DFT results

According to PET-OMAD-S (machine-learned potential), palladium (Fm-3m) (at 2 GPa) has a longitudinal speed of sound in a polycrystal of 4.619 km/s, a transverse speed of sound in a polycrystal of 1.697 km/s and an elastic Debye temperature of 235.7 K. As measured, Pd (Fm-3m) at ambient pressure has a longitudinal speed of sound of 4.68 km/s. As measured, Pd (cubic, Fm-3m) at ambient pressure has a transverse speed of sound of 2.005 km/s (0 K). As measured, Pd (fcc, Fm-3m) at ambient pressure has a Debye temperature of 275 K (298 K, calorimetric).

According to GGA-PBEsol, Li8SeS3 (Pm-3m) has a longitudinal speed of sound in a polycrystal of 6.361 km/s, a transverse speed of sound in a polycrystal of 3.945 km/s and an elastic Debye temperature of 517.5 K.

According to LAK, rocksalt common salt (Fm-3m) has a longitudinal speed of sound in a polycrystal of 5.293 km/s and an elastic Debye temperature of 370.5 K. Measurements on it find a longitudinal speed of sound of 4580 m/s, or 4.58 km/s (rock salt, 283 K, natural rock salt sample) and a Debye temperature of 281 K (298 K, calorimetric, room temperature fit).

According to GGA-PBEsol, ordered AlP0.5Sb0.5 (P-4m2) (+2% uniaxial strain parallel to [100]) has a longitudinal speed of sound in a polycrystal of 5.684 km/s, a transverse speed of sound in a polycrystal of 3.210 km/s and an elastic Debye temperature of 365.1 K.

At the PET-OMAD-S (machine-learned potential) level, sulvanite copper niobium sulfide shows a longitudinal speed of sound in a polycrystal of 4.248 km/s, a transverse speed of sound in a polycrystal of 2.444 km/s and an elastic Debye temperature of 298.0 K.

According to GGA-PBEsol, L12 Cu3Pd (Pm-3m) has a longitudinal speed of sound in a polycrystal of 5.015 km/s, a transverse speed of sound in a polycrystal of 2.389 km/s and an elastic Debye temperature of 347.4 K. When Cu3Pd (disordered fcc (A1), Fm-3m) is measured, the Debye temperature is 323 K (calorimetric).